Formula	Space group	Theory	Result
Co₃MoTi₄	P4/mmm, no. 123	r2SCAN meta-GGA	d ln M/d ln V 2.20
Magnéli phase O₁₅V₈	-	r2SCAN+U	d ln M/d ln V 0.25; bulk modulus B 207 GPa